First-principles data

We ran r²SCAN+rVV10 on I41md TaAs(001) on Pm-3m YAg(100) and found that its contact potential is 0.91 eV.